1. KPt2S3 (space group R-3m), gap: HSE06, wavelength: 1550, thickness: 500: r²SCAN calculated Kane energy EP of the lowest direct interband transition 0.32 eV
2. α-Bi2O5Se (space group Aem2): r²SCAN calculated Kane energy EP of the lowest direct interband transition 0.51 eV